We ran PET-OMat-S (machine-learned potential) on ScZrAl₄ [F4̄3m, cubic] and found that its unit-cell volume is 430.2 Å³, its number of formula units Z is 4 and its volume per atom is 17.93 Å³.

We ran HSEsol on RuIr₂Cu [P4/mmm, tetragonal] and found that its unit-cell volume (Z = 1) is 52.08 Å³.

We ran PET-OMAD-S (machine-learned potential) on LaRhPdIn₂ [P4/nmm, tetragonal] and found that its volume of the unit cell is 221.0 Å³ and its number of formula units Z is 2.

We ran PET-MAD-S 1.6+D3(BJ) (machine-learned potential) on orthorhombic SiSe₂ and found that its cell volume V (12 atoms) is 337.1 Å³ and its volume per atom is 28.09 Å³.